Calculated properties

[r²SCAN with HSE06 band edges] LaAsO4 in I41/a, N on O's site: triple donor level (+2/+3) above Ev = 1.26 eV, triple donor level (+2/+3) below Ec = 5.02 eV, acceptor level (-1/0) above Ev = 2.77 eV, acceptor level (-1/0) below Ec = 3.51 eV
[r²SCAN with HSE06 band edges] Sr₅Ti₂N₆ in C2/c, Tiᵢ defect (remark: further charges may be stable): donor level (0/+1) above Ev = 2.25 eV, donor level (0/+1) below Ec = 0.34 eV
[r²SCAN with HSE06 band edges] Zn₂SiO₄ phase II, V_{Si} defect: double donor level (+1/+2) above Ev = 1.41 eV, double donor level (+1/+2) below Ec = 3.32 eV, donor level (0/+1) above Ev = 2.16 eV, donor level (0/+1) below Ec = 2.58 eV
[PBE0] monoclinic HfO2 in P21/c, interstitial H next to interstitial H: transition level (0/+2) above Ev = 3.84 eV, transition level (-2/0) above Ev = 5.01 eV